## RuYSi in P4/nmm, (1 0 0) facet, 6.2 Å thin film
PBEsol+DMFT results
electronic heat capacity coefficient γ: 5.445 mJ/(mol K²)

## Ga3AgFe2 in P4/mmm, with the lattice vectors of Fe2AgAl3
PBEsol+DMFT results
electronic heat capacity coefficient γ: 23.688 mJ/(mol K²)

## WCo4Al in P-3m1
PBEsol+DMFT results
electronic heat capacity coefficient γ: 41.640 mJ/(mol K²)

## MoZrS3Te in P3m1
PBEsol+DMFT results
electronic heat capacity coefficient γ: 5.304 mJ/(mol K²)

## InTi2N in R-3m
PBEsol+DMFT results
electronic heat capacity coefficient γ: 8.048 mJ/(mol K²)

## Rh2CuTi3 in P4/mmm
PBEsol+DMFT results
electronic heat capacity coefficient γ: 19.950 mJ/(mol K²)

## Pt2Nb in Immm, +2% uniaxial strain parallel to [010]
PBEsol+DMFT results
electronic heat capacity coefficient γ: 4.101 mJ/(mol K²)

## Ru3Nb2Y in P4/mmm
PBEsol+DMFT results
electronic heat capacity coefficient γ: 16.620 mJ/(mol K²)

## Fe5V3 in R32
PBEsol+DMFT results
electronic heat capacity coefficient γ: 64.624 mJ/(mol K²)

## GaNb2C in R3m
PBEsol+DMFT results
electronic heat capacity coefficient γ: 4.484 mJ/(mol K²)

## Pd4NiPt5 in P4/mmm, with the lattice vectors of Pt5NiCu4
PBEsol+DMFT results
electronic heat capacity coefficient γ: 32.70 mJ/(mol K²)

## GaPdSc in Pnma
PBEsol+DMFT results
electronic heat capacity coefficient γ: 3.246 mJ/(mol K²)

## Co5Rh4 in I4/mmm
PBEsol+DMFT results
electronic heat capacity coefficient γ: 81.981 mJ/(mol K²)

## Al2TiSi in Cmcm, with the lattice vectors of ZrAl2Si
PBEsol+DMFT results
electronic heat capacity coefficient γ: 4.280 mJ/(mol K²)

## Pd8TeSe in C2, biaxially strained by -1% in the (001) plane
PBEsol+DMFT results
electronic heat capacity coefficient γ: 15.37 mJ/(mol K²)

## RhIr3, thin (111)-oriented layer, slab thickness of about 9 Å
PBEsol+DMFT results
electronic heat capacity coefficient γ: 11.868 mJ/(mol K²)